DFT results

According to r2SCAN+U, PuLi4O4 in C2/m, monoclinic has a mean Bader basin volume (Li) of 3.5 Å³, a mean Bader basin volume (Pu) of 15.6 Å³ and a mean Bader basin volume (O) of 18.8 Å³.